{"compound": "Ni2IrV2Si4", "space_group": "P3m1", "system": "uniaxial strain ∥ [0001]: +2%", "method": "vdW-DF-C09", "theoretical E_gap [eV]": 0.00}
{"compound": "Hf6Os7Al16", "space_group": "Fm-3m", "method": "DFT-r2SCAN", "imaginary part of the dielectric constant due to interband transitions at 0.5 eV": 82, "imaginary part of the dielectric constant due to interband transitions at 0.75 eV": 75, "imaginary part of the dielectric constant due to interband transitions at 1 eV": 48, "imaginary part of the dielectric constant due to interband transitions at 1.25 eV": 29, "imaginary part of the dielectric constant due to interband transitions at 1.5 eV": 19, "imaginary part of the dielectric constant due to interband transitions at 2 eV": 16}
{"compound": "NbCr2B2", "space_group": "I4/mmm", "method": "DFT-r2SCAN", "V/N [Å^3/atom]": 10.2}
{"compound": "LiCdF3", "space_group": "P6322", "method": "DFT-r2SCAN", "4d orbital population per Cd atom (occupied states)": 10, "Cd 4d-band center vs. VBM (occupied states) [eV]": -4.74, "2p orbital population per F atom (occupied states)": 5.8, "F 2p-band center vs. VBM (occupied states) [eV]": -1.72}